Compound & Space group & Case & Theory & Remark & Result \\
\hline
ordered Mg0.5Zn1.5Ni & P6/mmm & - & DFT-r2SCAN & - & lowest zone-center optical phonon frequency (negative if imaginary) 51.00 cm^-1 \\
ScHf2N & P63/mmc & - & PET-OMat-S (machine-learned potential) & - & lowest zone-center optical phonon frequency (negative if imaginary) 32.52 cm^-1 \\
SnSc2O2 & I4/mmm & - & rVV10 & - & lowest zone-center optical phonon frequency (negative if imaginary) 57.96 cm^-1 \\
ordered GaP0.8Sb0.2 & R3m & at 6 GPa & DFT-PBEsol & - & lowest zone-center optical phonon frequency (negative if imaginary) 33.99 cm^-1 \\
ZrHf3CN3 & Pm-3m & (110) in-plane biaxial strain of +1.6% & PET-OMat-S (machine-learned potential) & - & lowest zone-center optical phonon frequency (negative if imaginary) 138.1 cm^-1 \\
Be4Te3Se & Amm2 & +3% biaxial strain in the (010) plane, other dimensions held & DFT-HSE06 & - & lowest zone-center optical phonon frequency (negative if imaginary) 39.47 cm^-1 \\
gadolinium orthovanadate & P4/nbm & -3% [110] uniaxial strain, lateral dimensions fixed & DFT-r2SCAN & - & lowest zone-center optical phonon frequency (negative if imaginary) 108.0 cm^-1 \\
MoAlB4 & P6/mmm & - & DFT-PBEsol & - & lowest zone-center optical phonon frequency (negative if imaginary) 143.2 cm^-1; phonon contribution to the basal-plane electrical resistivity at 300 K 25.52 micro-ohm cm; ρc (phonon-limited, 300 K) 20.73 micro-ohm cm; λ 0.894; electron mean free path λ (300 K) 4.486 nm \\
AgTiZr2 & P42/mmc & - & PET-MAD-S 1.6 (machine-learned potential) & - & lowest zone-center optical phonon frequency (negative if imaginary) 87.25 cm^-1 \\
ZnCs2GeCl6 & Fm-3m & - & DFT-r2SCAN & - & lowest zone-center optical phonon frequency (negative if imaginary) -56.16 cm^-1; mean long-wavelength refractive index 1.992; birefringence n∥ − n⊥ relative to the optic axis 0.000 \\
Y2ZnPd3 & R-3m & - & DFT-PBEsol & - & lowest zone-center optical phonon frequency (negative if imaginary) 64.90 cm^-1 \\
Al2BAs3 & P3m1 & at 3 GPa & DFT-r2SCAN & - & lowest zone-center optical phonon frequency (negative if imaginary) 67.15 cm^-1; direction-averaged lattice contribution to the thermal conductivity at 300 K 42.08 W/(m·K); lattice thermal conductivity perpendicular to the c axis at 300 K 44.30 W/(m·K); c-axis component of the lattice thermal conductivity tensor at 300 K 37.65 W/(m·K); directionally averaged lattice thermal conductivity at 300 K without isotope scattering 42.34 W/(m·K) \\
Ga7P3Bi2Sb2 & R3m & - & DFT-PBEsol & - & lowest zone-center optical phonon frequency (negative if imaginary) 22.89 cm^-1 \\
Ag4PdYb & F-43m & - & DFT-r2SCAN & - & lowest zone-center optical phonon frequency (negative if imaginary) 36.00 cm^-1 \\
selenium disulphide & P1 & - & rVV10 & doubtful: it relaxed to a cell whose proportions differ from the given one's by over 8% & lowest zone-center optical phonon frequency (negative if imaginary) 29.00 cm^-1 \\
Al2In2N3P & Cm & - & DFT-PBEsol & - & lowest zone-center optical phonon frequency (negative if imaginary) 84.55 cm^-1 \\
SnCr2NiO6 & R3 & - & DFT-PBEsol & - & lowest zone-center optical phonon frequency (negative if imaginary) 173.2 cm^-1 \\
Mg3Cd3Se5Te & P3m1 & - & DFT-PBEsol & - & lowest zone-center optical phonon frequency (negative if imaginary) 21.04 cm^-1 \\
TaWRu4Ir2 & C2/m & - & PET-MAD-S 1.6 (machine-learned potential) & - & lowest zone-center optical phonon frequency (negative if imaginary) 54.37 cm^-1 \\
InPdPt & C2/m & shear strain of +3.6% between the [010] and [001] directions & PET-OMAD-S (machine-learned potential) & - & lowest zone-center optical phonon frequency (negative if imaginary) 70.22 cm^-1 \\
Ag4Rb3KSe4 & I4mm & shear strain of +3.6% between the [001] and [110] directions & DFT-HSE06 & - & lowest zone-center optical phonon frequency (negative if imaginary) 36.23 cm^-1 \\
strontium orthogermanate & I4/mmm & (001)-plane biaxial strain: +2%, cell clamped out of plane & DFT-r2SCAN & - & lowest zone-center optical phonon frequency (negative if imaginary) 120.0 cm^-1; mean high-frequency relative permittivity 3.760; mean long-wavelength refractive index 1.939; birefringence n∥ − n⊥ relative to the optic axis -0.017 \\
Cd2CaCs2Te4 & C2/m & - & MACE-MPA-0 (machine-learned potential) & - & lowest zone-center optical phonon frequency (negative if imaginary) 32.93 cm^-1 \\
B2NP & Pmn21 & - & DFT-PBEsol & - & lowest zone-center optical phonon frequency (negative if imaginary) 208.0 cm^-1; direction-averaged lattice contribution to the thermal conductivity at 300 K 79.45 W/(m·K); directionally averaged lattice thermal conductivity at 300 K without isotope scattering 84.42 W/(m·K) \\
CuAl2 & Pmmm & - & DFT-PBEsol & - & lowest zone-center optical phonon frequency (negative if imaginary) 97.27 cm^-1 \\
antiperovskite manganese copper nitride & - & - & MACE-MPA-0 (machine-learned potential) & not the ground state & lowest zone-center optical phonon frequency (negative if imaginary) 147.7 cm^-1 \\
InBiSe3 & R3m & - & PET-OMAD-S+D3(BJ) (machine-learned potential) & - & lowest zone-center optical phonon frequency (negative if imaginary) 49.60 cm^-1 \\
Rh5Cr & Cmmm & - & PET-OMat-S (machine-learned potential) & - & lowest zone-center optical phonon frequency (negative if imaginary) 126.2 cm^-1 \\
SnInV4C2 & P-6m2 & - & PET-MAD-S 1.6 (machine-learned potential) & - & lowest zone-center optical phonon frequency (negative if imaginary) 70.26 cm^-1 \\
Ru3WAl2Ti2 & P4mm & - & SevenNet-0 (machine-learned potential) & - & lowest zone-center optical phonon frequency (negative if imaginary) 62.87 cm^-1 \\
HfTi2ZrO8 & Cmmm & - & DFT-PBEsol & - & lowest zone-center optical phonon frequency (negative if imaginary) -169.3 cm^-1 \\
RhIr2Mg3Si3 & P-62m & - & PET-OMAD-S (machine-learned potential) & - & lowest zone-center optical phonon frequency (negative if imaginary) 101.2 cm^-1 \\